Simulation summary

Al₄BSb₅ [R3m, rhombohedral] by HSE06 => formation energy -0.04 eV atom⁻¹
SrY2ZnO5 [Pnma] by r2SCAN => formation energy -2.98 eV atom⁻¹
PdSe₆Br₂ [P1̄, triclinic] by r2SCAN+rVV10 => formation energy -0.17 eV atom⁻¹
lithium zinc tin sulfide (Li₂ZnSnS₄) [Pc, monoclinic] by r2SCAN+rVV10 => formation energy -1.05 eV atom⁻¹
Sc2NiGa [P4/mmm] by RPA@r2SCAN => formation energy -0.57 eV atom⁻¹
Bi₂₄AuSb₇S₄₈ [P1, triclinic] by r2SCAN+rVV10 => formation energy -0.37 eV atom⁻¹
Pb₆SSe₅ [C2/m, monoclinic] by SCAN+rVV10 => formation energy -0.57 eV atom⁻¹
Ba₂Sr₂Au₃ intermetallic [I2₁3, cubic] by r2SCAN => formation energy -0.70 eV atom⁻¹
MgAu2ZnGa [P3m1] by r2SCAN => formation energy -0.37 eV atom⁻¹
KNaCe2S4 [Imma] by r2SCAN+rVV10 => formation energy -2.09 eV atom⁻¹
Pd7Al [Fm-3m] by r2SCAN => formation energy -0.31 eV atom⁻¹
C₁₅H₁₃BrCl₂N₂O₃ [P1̄, triclinic] by r2SCAN+rVV10 => formation energy -0.24 eV atom⁻¹
platinum aluminum selenide (PtAlSe₄) [P2/m, monoclinic] by r2SCAN+rVV10 => formation energy -0.57 eV atom⁻¹
Li2BiIO5 [P-1] by r2SCAN => formation energy -1.27 eV atom⁻¹
Nb₂VMn₃ intermetallic [P4/mmm, tetragonal] by PBEsol => formation energy -0.17 eV atom⁻¹
radium mercury antimonide (Ra₂HgSb₂) [Ibam, orthorhombic] by r2SCAN+rVV10 => formation energy -0.92 eV atom⁻¹
Y₆Ge₂C [P2₁/c, monoclinic] by r2SCAN => formation energy -0.68 eV atom⁻¹
CH₈N₁₀ [P1̄, triclinic] by r2SCAN+rVV10 => formation energy 0.02 eV atom⁻¹
Ba2Au4Zn3Ga [P-4m2] by WC (remark: doubtful: it includes the strain energy of another functional's geometry) => formation energy -0.52 eV atom⁻¹
NiIr3Sb12 [R-3] by r2SCAN+rVV10 => formation energy -0.30 eV atom⁻¹
rhombohedral DyOF by r2SCAN => formation energy -4.26 eV atom⁻¹
Yb₃Ga₈ intermetallic [Immm, orthorhombic] by r2SCAN => formation energy -0.55 eV atom⁻¹
NiRh intermetallic [I4₁/amd, tetragonal] by r2SCAN => formation energy 0.03 eV atom⁻¹
AsS₂ [P1̄, triclinic] by r2SCAN+rVV10 => formation energy -0.07 eV atom⁻¹